compound	space group	theory	result
Y2Cu3In	Cm	r²SCAN+SOC	unit cell volume (12 atoms) 233.6 Å³
Cs₄Mg₃H₁₀	I4/mmm, no. 139	r²SCAN+rVV10	volume of the conventional unit cell 564.4 Å³; number of formula units Z 2
NbWCo4	F-43m	DFT-PBEsol	unit-cell volume 285.7 Å³; number of atoms in the cell 24; volume per atom 11.91 Å³
ordered CuAlSTe₀.₅Se₀.₅	P1, no. 1	DFT (LDA)	cell volume 165.1 Å³; number of atoms in the cell 8; volume per atom 20.64 Å³
ordered Al₀.₈₇₅Ga₀.₁₂₅N	P3m1, no. 156	PET-OMAD-S (machine-learned potential)	unit-cell volume 169.3 Å³; number of atoms in the cell 16
rutile tin dioxide	-	PET-OMAD-S (machine-learned potential)	conventional cell volume 73.08 Å³; number of atoms in the cell 6
Dy₅Pd₂Sb	I4/mcm, no. 140	DFT-r2SCAN	volume of the unit cell (32 atoms) 808.0 Å³
BiZrF₇	Cmcm, no. 63	DFT-r2SCAN	unit cell volume 675.0 Å³; number of formula units Z 4
SrCuScS₃	C2/m, no. 12	DFT-r2SCAN	unit-cell volume (24 atoms) 489.4 Å³
Mg6ZnIn2	P-62m	DFT-r2SCAN	volume of the conventional unit cell (Z = 1) 193.0 Å³
CaLa₃H₂	R-3m, no. 166	DFT-r2SCAN	cell volume V (hexagonal axes) 460.6 Å³; number of formula units Z 3
ScZrRuAg	P4mm, no. 99	DFT-r2SCAN	unit cell volume 74.26 Å³; number of formula units Z 1
Ag2MgSnTe4	I-42m	r²SCAN+rVV10	unit cell volume 529.0 Å³; number of atoms in the cell 16; volume per atom 33.06 Å³
CaIn2Ga	P4/mmm	DFT-r2SCAN	cell volume V 95.08 Å³; number of formula units Z 1; volume per atom 23.77 Å³
rubidium hexafluorozirconate	Cmcm, no. 63	DFT-r2SCAN	unit cell volume (Z = 4) 568.4 Å³
Ge₃SiO₈	C2, no. 5	PET-OMat-S (machine-learned potential)	volume of the conventional unit cell 373.1 Å³; number of formula units Z 2; volume per atom 15.55 Å³
RhAl	Cmme	DFT-PBEsol	conventional cell volume (16 atoms) 219.0 Å³
ZrPt₂Ag	P4/mmm, no. 123	mBEEF	unit cell volume 67.39 Å³; number of atoms in the cell 4; volume per atom 16.85 Å³
CaSc₂TiO₆	R-3, no. 148	PBEsol+U	conventional cell volume (hexagonal axes, Z = 3) 394.4 Å³
Na₃Sr₃AsSb₂	P-62m, no. 189	DFT-r2SCAN	unit cell volume (Z = 1) 274.0 Å³; volume per atom 30.45 Å³
ordered Zr₅Al₀.₅Ga₀.₅Sn₃	P-31m, no. 162	PET-MAD-S 1.6 (machine-learned potential)	volume of the unit cell 386.9 Å³; number of atoms in the cell 18
Cd₃Hg₂S₄Se	R3m, no. 160	DFT-PBE	cell volume (hexagonal axes) 812.4 Å³; number of formula units Z 3
YIn₂AlN₄	Cmmm, no. 65	SevenNet-0 (machine-learned potential)	volume of the conventional unit cell 197.0 Å³; number of formula units Z 2
Ta₃Be₁₂C₁₀	P4/mmm, no. 123	DFT-r2SCAN	conventional cell volume (25 atoms) 197.5 Å³; volume per atom 7.900 Å³